{"formula": "Rh2Mo", "sg": "Pnma", "xc": "r2SCAN meta-GGA", "E_hull [meV per atom]": 0.0, "E_coh [eV atom⁻¹]": 5.76, "density of states at the Fermi level [per eV per atom]": 0.62, "unenhanced Sommerfeld coefficient γ [mJ/(mol K²)]": 4.38, "volumetric mass density [g cm⁻³]": 11.76}
{"formula": "Sc2MgN", "sg": "Cmcm", "xc": "r2SCAN meta-GGA", "E_hull [meV per atom]": 59, "E_coh [eV atom⁻¹]": 4.70, "density of states at the Fermi level [per eV per atom]": 0.64, "unenhanced Sommerfeld coefficient γ [mJ/(mol K²)]": 6.04, "volumetric mass density [g cm⁻³]": 3.07}
{"formula": "In4Ir5Fe", "sg": "P4/mmm", "xc": "r2SCAN meta-GGA", "E_hull [meV per atom]": 72, "E_coh [eV atom⁻¹]": 5.13, "density of states at the Fermi level [per eV per atom]": 0.37, "unenhanced Sommerfeld coefficient γ [mJ/(mol K²)]": 8.7, "volumetric mass density [g cm⁻³]": 15.19, "E_form (SOC) [eV atom⁻¹]": -0.122}
{"formula": "AlZn4Cu3Ca2", "sg": "P-4m2", "xc": "r2SCAN meta-GGA", "E_hull [meV per atom]": 86, "E_coh [eV atom⁻¹]": 2.73, "density of states at the Fermi level [per eV per atom]": 0.46, "unenhanced Sommerfeld coefficient γ [mJ/(mol K²)]": 10.8, "volumetric mass density [g cm⁻³]": 5.25}
{"formula": "Ga2ZnFeBa", "sg": "P4/mmm", "xc": "r2SCAN meta-GGA", "E_hull [meV per atom]": 132, "E_coh [eV atom⁻¹]": 3.02, "density of states at the Fermi level [per eV per atom]": 0.14, "unenhanced Sommerfeld coefficient γ [mJ/(mol K²)]": 1.60, "volumetric mass density [g cm⁻³]": 6.11}
{"formula": "IrBa", "sg": "P6_3/mmc", "xc": "r2SCAN+rVV10", "E_hull [meV per atom]": 38, "E_coh [eV atom⁻¹]": 5.16, "density of states at the Fermi level [per eV per atom]": 0.66, "unenhanced Sommerfeld coefficient γ [mJ/(mol K²)]": 3.12, "volumetric mass density [g cm⁻³]": 7.70, "E_form (SOC) [eV atom⁻¹]": -0.248}
{"formula": "Fe4VZr3", "sg": "P4/mmm", "xc": "r2SCAN meta-GGA", "E_hull [meV per atom]": 142, "E_coh [eV atom⁻¹]": 5.06, "density of states at the Fermi level [per eV per atom]": 0.71, "unenhanced Sommerfeld coefficient γ [mJ/(mol K²)]": 13.36, "volumetric mass density [g cm⁻³]": 7.21}
{"formula": "GaPd7P2", "sg": "I4/mmm", "xc": "r2SCAN meta-GGA", "E_hull [meV per atom]": 29, "E_coh [eV atom⁻¹]": 4.36, "density of states at the Fermi level [per eV per atom]": 0.37, "unenhanced Sommerfeld coefficient γ [mJ/(mol K²)]": 8.7, "volumetric mass density [g cm⁻³]": 9.73}
{"formula": "InZn4", "sg": "Cmcm", "xc": "r2SCAN meta-GGA", "E_hull [meV per atom]": 69, "E_coh [eV atom⁻¹]": 1.59, "density of states at the Fermi level [per eV per atom]": 0.32, "unenhanced Sommerfeld coefficient γ [mJ/(mol K²)]": 3.75, "volumetric mass density [g cm⁻³]": 7.43}
{"formula": "In3Zr12Hf", "sg": "P4/mmm", "xc": "r2SCAN meta-GGA", "E_hull [meV per atom]": 24, "E_coh [eV atom⁻¹]": 5.32, "density of states at the Fermi level [per eV per atom]": 0.93, "unenhanced Sommerfeld coefficient γ [mJ/(mol K²)]": 35.2, "volumetric mass density [g cm⁻³]": 7.43, "E_form (SOC) [eV atom⁻¹]": -0.208}
{"formula": "Cr4MnCuS8", "sg": "F-43m", "xc": "r2SCAN meta-GGA", "E_hull [meV per atom]": 5, "E_coh [eV atom⁻¹]": 4.19, "density of states at the Fermi level [per eV per atom]": 0.34, "unenhanced Sommerfeld coefficient γ [mJ/(mol K²)]": 11.2, "volumetric mass density [g cm⁻³]": 3.90}
{"formula": "Sr2CuAuAs2", "sg": "P-6m2", "xc": "r2SCAN meta-GGA", "E_hull [meV per atom]": 21, "E_coh [eV atom⁻¹]": 3.76, "density of states at the Fermi level [per eV per atom]": 0.019, "unenhanced Sommerfeld coefficient γ [mJ/(mol K²)]": 0.30, "volumetric mass density [g cm⁻³]": 6.84, "E_form (SOC) [eV atom⁻¹]": -0.988}